DFT results

Q: What does HSE06 give for Ba$_{2}$STe (space group R3m)?
A: The calculated bandgap is 3.05 eV.

Q: What does HSEsol give for LiBa24Sb6I29 (space group Cm)?
A: The calculated bandgap is 0.68 eV.